When Hf<sub>6</sub>BP<sub>2</sub> in P-62m is calculated with DFT (r2SCAN), the energy above the convex hull is 34 meV atom⁻¹, the atomization energy per atom is 6.58 eV/atom, the electronic density of states at the Fermi level N(E<sub>F</sub>) is 0.22 per eV per atom, the bare Sommerfeld coefficient is 4.68 mJ/(mol K²), the calculated density is 12.32 g/cc and the formation energy with SOC is -0.903 eV/atom.
We ran DFT (r2SCAN) on Hf<sub>2</sub>ZnGe (hafnium zinc germanide) in P2<sub>1</sub>/m and found that its energy above the convex hull is 30 meV atom⁻¹, its atomization energy per atom is 5.07 eV/atom, its electronic density of states at the Fermi level N(E<sub>F</sub>) is 0.48 per eV per atom, its bare Sommerfeld coefficient is 4.52 mJ/(mol K²), its calculated density is 11.34 g/cc and its formation energy with SOC is -0.551 eV/atom.
We ran DFT (r2SCAN) on intermetallic MoCr in Imma and found that its energy above the convex hull is 161 meV atom⁻¹, its atomization energy per atom is 4.40 eV/atom, its electronic density of states at the Fermi level N(E<sub>F</sub>) is 0.32 per eV per atom, its bare Sommerfeld coefficient is 1.50 mJ/(mol K²) and its calculated density is 8.72 g/cc.
When Sr<sub>3</sub>Si<sub>5</sub> (strontium silicide) in Cmcm is calculated with DFT (r2SCAN), the energy above the convex hull is 32 meV atom⁻¹, the atomization energy per atom is 4.01 eV/atom, the electronic density of states at the Fermi level N(E<sub>F</sub>) is 0.39 per eV per atom, the bare Sommerfeld coefficient is 7.36 mJ/(mol K²) and the calculated density is 3.42 g/cc.
We ran DFT (r2SCAN) on ScNi<sub>5</sub>As (scandium nickel arsenide) in P4/mmm and found that its energy above the convex hull is 135 meV atom⁻¹, its atomization energy per atom is 4.64 eV/atom, its electronic density of states at the Fermi level N(E<sub>F</sub>) is 0.25 per eV per atom, its bare Sommerfeld coefficient is 4.13 mJ/(mol K²) and its calculated density is 7.71 g/cc.
We ran DFT (r2SCAN) on Rb<sub>2</sub>CaIrO<sub>6</sub> (rubidium calcium iridium oxide) in Fm-3m and found that its energy above the convex hull is 16 meV atom⁻¹, its atomization energy per atom is 4.33 eV/atom, its electronic density of states at the Fermi level N(E<sub>F</sub>) is 0.46 per eV per atom, its bare Sommerfeld coefficient is 10.7 mJ/(mol K²), its calculated density is 5.60 g/cc and its formation energy with SOC is -1.563 eV/atom.
When Sr2Pt2Sn in C2/c is calculated with DFT (r2SCAN), the energy above the convex hull is 0.0 meV atom⁻¹, the atomization energy per atom is 4.60 eV/atom, the electronic density of states at the Fermi level N(E<sub>F</sub>) is 0.52 per eV per atom, the bare Sommerfeld coefficient is 6.10 mJ/(mol K²), the calculated density is 9.06 g/cc and the formation energy with SOC is -0.923 eV/atom.
When La<sub>3</sub>Ni<sub>2</sub>Rh<sub>2</sub>Ge<sub>4</sub> (lanthanum nickel rhodium germanide) in Immm is calculated with DFT (r2SCAN), the energy above the convex hull is 28 meV atom⁻¹, the atomization energy per atom is 5.16 eV/atom, the electronic density of states at the Fermi level N(E<sub>F</sub>) is 0.63 per eV per atom, the bare Sommerfeld coefficient is 16.4 mJ/(mol K²) and the calculated density is 7.80 g/cc.
When Y2RhIr3Ga4 in P-4m2 is calculated with DFT (r2SCAN), the energy above the convex hull is 9 meV atom⁻¹, the atomization energy per atom is 5.47 eV/atom, the electronic density of states at the Fermi level N(E<sub>F</sub>) is 0.43 per eV per atom, the bare Sommerfeld coefficient is 10.1 mJ/(mol K²), the calculated density is 10.54 g/cc and the formation energy with SOC is -0.817 eV/atom.
We ran DFT (r2SCAN) on Zr4PdAs in P4/mcc and found that its energy above the convex hull is 67 meV atom⁻¹, its atomization energy per atom is 5.67 eV/atom, its electronic density of states at the Fermi level N(E<sub>F</sub>) is 0.83 per eV per atom, its bare Sommerfeld coefficient is 11.82 mJ/(mol K²) and its calculated density is 7.54 g/cc.
When Y<sub>3</sub>MnGa<sub>3</sub>Ge<sub>2</sub> (yttrium manganese gallium germanide) in P-62m is calculated with DFT (r2SCAN), the energy above the convex hull is 61 meV atom⁻¹, the atomization energy per atom is 4.25 eV/atom, the electronic density of states at the Fermi level N(E<sub>F</sub>) is 0.43 per eV per atom, the bare Sommerfeld coefficient is 9.18 mJ/(mol K²) and the calculated density is 6.31 g/cc.
We ran DFT (r2SCAN) on ordered La<sub>2</sub>Ge<sub>0.5</sub>Si<sub>0.5</sub> in Pmmn and found that its energy above the convex hull is 96 meV atom⁻¹, its atomization energy per atom is 4.64 eV/atom, its electronic density of states at the Fermi level N(E<sub>F</sub>) is 0.74 per eV per atom, its bare Sommerfeld coefficient is 5.25 mJ/(mol K²) and its calculated density is 6.39 g/cc.
We ran DFT (r2SCAN) on Ni14GeSi in P4/mmm and found that its energy above the convex hull is 39 meV atom⁻¹, its atomization energy per atom is 4.74 eV/atom, its electronic density of states at the Fermi level N(E<sub>F</sub>) is 1.26 per eV per atom, its bare Sommerfeld coefficient is 47.7 mJ/(mol K²) and its calculated density is 8.98 g/cc.
When TiCu5Zn2 in I4/mmm is calculated with DFT (r2SCAN), the energy above the convex hull is 58 meV atom⁻¹, the atomization energy per atom is 3.46 eV/atom, the electronic density of states at the Fermi level N(E<sub>F</sub>) is 0.30 per eV per atom, the bare Sommerfeld coefficient is 5.68 mJ/(mol K²) and the calculated density is 8.20 g/cc.
When Ag5In3 in Cmmm is calculated with DFT (r2SCAN), the energy above the convex hull is 41 meV atom⁻¹, the atomization energy per atom is 2.71 eV/atom, the electronic density of states at the Fermi level N(E<sub>F</sub>) is 0.30 per eV per atom, the bare Sommerfeld coefficient is 5.68 mJ/(mol K²) and the calculated density is 9.53 g/cc.
When Ni<sub>2</sub>InTe (nickel indium telluride) in Pbcm is calculated with DFT (r2SCAN), the energy above the convex hull is 56 meV atom⁻¹, the atomization energy per atom is 3.68 eV/atom, the electronic density of states at the Fermi level N(E<sub>F</sub>) is 0.60 per eV per atom, the bare Sommerfeld coefficient is 5.72 mJ/(mol K²), the calculated density is 8.58 g/cc and the formation energy with SOC is -0.179 eV/atom.